DFT results

Formula & Symmetry & Functional & Remark & Result \\
\hline
ZrPd$_{3}$Ge$_{2}$ & Pmc2$_{1}$, orthorhombic & r2SCAN meta-GGA & - & Fermi-level density of states 0.56 per eV per atom \\
hexagonal elpasolite Cs$_{2}$NaAlF$_{6}$ & - & GW (G0W0@r²SCAN) & - & calculated lowest direct bandgap 11.72 eV; QP renormalization factor Z$_{VBM}$ 0.82; quasiparticle weight at the conduction band minimum 0.90; calculated E$_{g}$ (with SOC) 11.69 eV; calculated min. direct gap (incl. SOC) 11.72 eV \\
Na4SbI & I41/amd & r²SCAN+rVV10 & - & V$_{zz}$(Na) -1.46 ×10²¹ V/m²; η$_{Q}$(Na) 0.38; magnitude of e²qQ/h at the Na site 3.68 MHz; highest nuclear quadrupole resonance frequency of sodium 1.88 MHz; V$_{zz}$(Sb) -2.79 ×10²¹ V/m²; η$_{Q}$(Sb) 0.00 \\
KInCl$_{3}$ & R3, rhombohedral & r²SCAN+D3(BJ)-ATM & - & mean atomic volume 31.0 Å3/atom \\
Zr$_{2}$PdLi$_{3}$Al$_{2}$ & P3m1, trigonal & DFT-LDA & doubtful: it includes the strain energy of another functional's geometry & E$_{f}$ -0.16 eV/atom \\
V$_{3}$Fe$_{3}$C & Fd$\bar{3}$m, cubic & r2SCAN meta-GGA & - & normalized volume derivative of the magnetic moment, (V/M)(dM/dV) 1.64; K 192 GPa \\
chalcopyrite CaGeN$_{2}$ & - & an optimally tuned hybrid (PBE-based) & - & tuned short-range exact-exchange mixing parameter 20.0 %; second central moment of the Wannier function used in the tuning procedure 1.67 Å² \\
Tl$_{2}$VBr$_{4}$ & Pbam, orthorhombic & r²SCAN+U+rVV10 & - & volume magnetization μ$_{0M}$ 0.17 T \\